Simulation summary

Task: estimate the r2SCAN+U result for Ti₅O₈ [P1].
Answer: bulk-to-shear modulus ratio 2.46, v_l 8.10 km s⁻¹, transverse elastic wave velocity v_t 4.16 km s⁻¹, average speed of sound 4.65 km s⁻¹, characteristic Debye temperature Θ 625 K and lower limit of lattice thermal conductivity 1.9 W m-1 K-1

Task: estimate the LDA result for ordered HgSn₀.₅Si₀.₅Sb₂ [I-4].
Answer: frequency of the lowest Γ-point optical mode (negative values denote imaginary frequencies) 24.15 1/cm

Task: estimate the r2SCAN+rVV10 result for C₁₆H₁₀N₄O₄ [P-1].
Answer: calculated direct band gap 3.30 eV

Task: estimate the r2SCAN+rVV10 result for Al₃Sc(111) in contact with MoSi₂(110) (molybdenum disilicide structure).
Answer: separation work 2.90 J/m2, work of adhesion (lesser of the work of separation and twice the metal surface energy) 2.90 J/m2, contact angle 21 degrees and vertical distance across the interface 2.18 angstrom

Q: What does HSEsol give for the (110) face of Zr₄CN₃ [P4/mmm] (9.2 Å thick) (remark: doubtful: it includes the strain energy of another functional's geometry)?
A: The surface energy γ is 1.72 J/m2.

Task: estimate the r2SCAN with HSE06 band edges result for a S atom occupying an O lattice site in tungstia [P2₁/c] (4e site at (0.25, 0.18, 0.49), most favorable growth conditions for the defect) (remark: further charges may be stable).
Answer: E_form at the VBM (q = +4) -6.84 eV, E_form at the VBM (q = +3) -4.34 eV, E_form at the VBM (q = +2) -2.55 eV, E_form at the VBM (q = +1) -0.23 eV and E_form at the VBM (q = 0) 1.71 eV

Task: estimate the HISS result for vanadium aluminium carbide MAX phase [P6₃/mmc] (+4.5% [1-100] uniaxial strain) (remark: without LO-TO splitting).
Answer: top zone-centre optical mode 730 1/cm

Q: What does PBEsol give for the (010) face of Fe₅Si [Cmmm] (11.8 Å thick)?
A: The E_vac − E_F is 5.20 eV.

Task: estimate the r2SCAN result for ordered Sr₀.₅Ca₀.₅Ir₂ [F-43m].
Answer: volume dependence of the magnetic moment, ∂ln m/∂ln V 3.09 and bulk modulus (K) 169 GPa

Task: estimate the HSE06 result for ScPdCu₃Ni [R3m].
Answer: volume per atom 13.5 Å3/atom

Q: What does r2SCAN+rVV10 with HSE06 band edges give for a Sn atom occupying a Sb lattice site in SbAsTeSe₂ [R3m] (growth conditions giving the lowest defect formation energy)?
A: The E_form at the VBM (q = +1) is 0.04 eV and the E_form at the VBM (q = -1) is 0.36 eV.

Task: estimate the rMS-RPBEl result for Nb3SiN [Cmcm] (remark: doubtful: the average over energy may be far from the value at the Fermi level itself, and can even change the other way).
Answer: D(E) averaged from about 0.4 eV below to about 0.4 eV above E_F 0.445 states/eV per atom

Task: estimate the PBEsol result for potassium hexafluorophosphate [R-3] (remark: without LO-TO splitting).
Answer: top zone-centre optical mode 794 1/cm

Task: estimate the r2SCAN result for Sc₂FeGeC [P4/mmm].
Answer: calculated energy gap 0.00 eV

Task: estimate the r2SCAN result for SrAgZn [C2/m].
Answer: free-carrier plasma frequency 4.33 eV, r.m.s. Fermi speed 5.57 ×10⁵ m/s, resistivity–mean free path product (ρλ) 16.0 ×10⁻¹⁶ Ω m², smallest intraband plasma frequency 3.15 eV, largest principal plasma frequency 5.40 eV and product of resistivity and electron mean free path along the most favourable axis 11.2 ×10⁻¹⁶ Ω m²

Task: estimate the r2SCAN result for LuNiC₂ [Amm2].
Answer: imaginary part of the dielectric constant due to interband transitions at 3 eV 8.1 and imaginary part of the dielectric constant due to interband transitions at 5 eV 6.4

Task: estimate the r2SCAN result for BaHg₄ [I4/mmm].
Answer: imaginary part of the dielectric constant due to interband transitions at 3 eV 10 and imaginary part of the dielectric constant due to interband transitions at 5 eV 2.4

Q: What does r2SCAN give for Mn₂WSe₄ [P1]?
A: The N(E_F) including spin-orbit coupling is 0.28 per eV per atom.

Q: What does r2SCAN give for cobalt monoboride [Cmcm] (remark: metallic, and in good metals electrons carry most of the heat)?
A: The κ_e (Wiedemann–Franz, 300 K) is 53 W m-1 K-1, the bulk-to-shear modulus ratio is 1.84, the v_l is 8.27 km s⁻¹, the transverse elastic wave velocity v_t is 4.64 km s⁻¹, the average speed of sound is 5.16 km s⁻¹, the characteristic Debye temperature Θ is 780 K and the lower limit of lattice thermal conductivity is 2.5 W m-1 K-1.
As measured, CoB (Pnma) has a Debye temperature of 696 K (calorimetric, low-temperature specific heat).

Q: What does r2SCAN give for SrMnOSe [P2₁/m]?
A: The max. atomic-sphere spin moment m_s is 3.58 μB.

Q: What does r2SCAN give for Ti₂Ru₃Sn [P4/mmm]?
A: The product of resistivity and electron mean free path along the least favourable axis is 204 ×10⁻¹⁶ Ω m².

Q: What does r2SCAN give for C14 Laves phase TaFe₂?
A: The shortest Fe–Fe distance is 2.39 angstrom and the shortest Ta–Fe distance is 2.80 angstrom.

Q: What does r2SCAN+rVV10 give for Re(0001) in contact with LiNbO₃(11−20) (lithium niobate structure) (remark: this method failed a lab check: a work of adhesion's change between two substrates)?
A: The separation work is 1.65 J/m2, the work of adhesion (lesser of the work of separation and twice the metal surface energy) is 1.65 J/m2 and the contact angle is 119 degrees.

Task: estimate the r2SCAN+rVV10 result for CsPdTe [C2/m] (temperature: 300 K) (remark: metallic, and in good metals electrons carry most of the heat; the lattice part leaves out scattering by electrons, so may be too high).
Answer: lattice heat conductivity 0.83 W m-1 K-1, k_L (no isotope scattering) 0.83 W m-1 K-1, polycrystalline lattice thermal conductivity (100 nm grain size) 0.70 W m-1 K-1, thermal diffusivity of the lattice 0.72 mm²/s, volumetric heat capacity at constant volume 1.15 MJ/(m³ K) and heat-capacity-weighted anharmonic linewidth-to-frequency ratio in percent 4.4